1. ordered Ba$_{0.75}$Ca$_{0.25}$ [P6$_{3}$/mmc]: DFT-r2SCAN volume of the unit cell 483.0 Å³, number of atoms in the cell 8, volume per atom 60.37 Å³
2. PtSrP$_{2}$ [P2/m]: DFT-HSE06 unit cell volume (4 atoms) 86.81 Å³
3. FeTlB$_{2}$O$_{6}$ [R$\bar{3}$]: DFT-HSE06 (remark: not the ground state) cell volume V (hexagonal axes) 304.0 Å³, number of atoms in the cell 30, volume per atom 10.13 Å³
4. Sc$_{2}$Co$_{2}$Mg$_{3}$O$_{8}$ [Fmmm]: DFT-HSE06 unit-cell volume (Z = 4) 615.6 Å³, volume per atom 10.26 Å³
5. Sc2CaSnO6 [R3]: DFT-r2SCAN unit cell volume (hexagonal axes, Z = 3) 373.0 Å³
6. FeLu$_{2}$C$_{4}$ [Ibam]: r2SCAN+rVV10 volume of the unit cell (28 atoms) 333.5 Å³
7. SnGe$_{2}$CSi$_{8}$ [P1]: PET-OMAD-S (machine-learned potential) unit cell volume (12 atoms) 231.3 Å³
8. orthorhombic GaLuO$_{3}$: DFT-r2SCAN unit cell volume (20 atoms) 213.2 Å³, volume per atom 10.66 Å³
9. NiAuSn8 [C222]: SevenNet-l3i5 (machine-learned potential) unit cell volume (20 atoms) 496.0 Å³, volume per atom 24.80 Å³
10. Mo$_{6}$NiTe$_{8}$ [P1]: DFT-r2SCAN unit cell volume 370.7 Å³, number of formula units Z 1
11. In$_{2}$RuMg [Cmcm]: DFT-r2SCAN unit cell volume (16 atoms) 313.8 Å³, volume per atom 19.61 Å³
12. SrAgNbO4 [Pc]: DFT-r2SCAN cell volume 821.5 Å³, number of atoms in the cell 56, volume per atom 14.67 Å³